Computed values

Ta7Mo in Pmmm by r²SCAN => E above hull 18 meV per atom, cohesive energy of the solid 7.71 eV atom⁻¹, N(EF) 1.03 per eV per atom, unrenormalized Sommerfeld coefficient γ0 19.36 mJ/(mol K²), ρ 15.98 g/cm3, formation energy E_f calculated with spin–orbit coupling (SOC) -0.051 eV atom⁻¹
CrAl in P4/nmm by PBEsol+DMFT => electronic specific heat coefficient Cel/T 2.802 mJ/(mol K²)
rock-salt SnAs, at 4 GPa by PET-OMAD-S (machine-learned potential) => average linear CTE at room temperature 13.33 ppm/°C, Grüneisen parameter at room temperature 1.913, heat capacity at room temperature under constant pressure 49.56 J/(mol K), S(298.15 K) 82.88 J/(mol K)
KCu₃As₂ in C2/m by r2SCAN+rVV10, harmonic => ratio of the frequencies just above and just below the lowest phonon gap in r2SCAN (1 for a gapless spectrum) 1, zero-point energy EZP from r2SCAN phonons 26.6 meV per atom, r²SCAN-calculated S_vib at 298 K 222.0 J/(mol K)
CuAgAuGa in F4̄3m by r²SCAN => E above hull 89 meV per atom, cohesive energy of the solid 3.29 eV atom⁻¹, N(EF) 0.26 per eV per atom, unrenormalized Sommerfeld coefficient γ0 2.48 mJ/(mol K²), ρ 11.89 g/cm3, formation energy E_f calculated with spin–orbit coupling (SOC) -0.046 eV atom⁻¹
NiPdZn₂As₂ in P4̄m2 by PBEsol+DMFT => electronic specific heat coefficient Cel/T 5.232 mJ/(mol K²)
Sr₃AlO₄F in I4/mcm, temperature: 300 by PET-OMAD, anharmonic (SCPH), at 300 K, on a structure that the potential relaxed and DFT didn't => MLIP-based SCPH volume V at room temperature 14.19 Å3/atom, lattice vibrational entropy at room temperature (SCPH, ML force field) 219.6 J/(mol K)
CoS₂ in Pnnm by r²SCAN => E above hull 0.0 meV per atom, cohesive energy of the solid 4.00 eV atom⁻¹, N(EF) 0.33 per eV per atom, unrenormalized Sommerfeld coefficient γ0 2.31 mJ/(mol K²), ρ 4.73 g/cm3; vs lab value: CoS2 (Pa-3): Sommerfeld coefficient = 25.8 mJ/(mol K²) (single crystal), density = 4.8213 g/cm³ (300 K)